{"formula": "TiIrGe", "sg": "Pnma, orthorhombic", "case": "(100)-oriented surface", "xc": "r²SCAN", "remark": "on (100), O next to Ti, H to Ir and Ti", "E_a(H₂O* dissociation, r2SCAN) [eV]": 0.49, "adsorption energy ΔE_ads of H₂O dissociated into neighboring fragments, calculated with r2SCAN [eV]": -1.67, "r2SCAN transition-state energy for H₂O dissociation [eV]": -0.598}
{"formula": "Hf₄TiN₅", "sg": "R3̄m, rhombohedral", "case": "(101̄10)-oriented surface", "xc": "r²SCAN", "remark": "on (1 0 −1 10), O next to Hf, H to Hf and N", "E_a(H₂O* dissociation, r2SCAN) [eV]": 0.28, "r2SCAN transition-state energy for H₂O dissociation [eV]": -0.55}